Computed values

compound	symmetry	system	experimental value	functional	remark	result
tetragonal ZnInGaSe4	I-4	-	-	DFT-PBEsol	-	volume 25 Å³/atom
B2NP	I-42d	+1% biaxial strain in the (110) plane	-	DFT-PBEsol	-	Poisson's ratio (Hill average) 0.136; longitudinal speed of sound in a polycrystal 12.73 km/s; transverse speed of sound in a polycrystal 8.266 km/s; elastic Debye temperature 1315 K
tetragonal In2GaAlP4	I-42m	-	-	DFT-r2SCAN	without LO-TO splitting	highest zone-center phonon frequency 406 cm-1
Ag4Cl5F3	Pm	-	-	DFT-PBEsol	-	volume 20 Å³/atom
wurtzite CdSe	P63mc	-	static permittivity = 10.2 (300 K, for longitudinal acoustic mode)	r2SCAN+rVV10	-	static dielectric constant 10
tetragonal Cs2PdCl5	I4/mmm	-	-	r2SCAN+rVV10	-	holes' distance to the next band at their edge 1.19 eV; electrons' least distance to the next band, among the states near their edge 0.16 eV; holes' least distance to the next band, among the states near their edge 1.04 eV
monoclinic Bi4I3Br	Cm	-	-	DFT-HSE06	-	theoretical band gap 1.2 eV
trigonal HfSSe	P-3m1	two-dimensional (2D) nanosheet, 2 monolayers	-	DFT (LDA)	-	cleavage energy 0.2 J/m2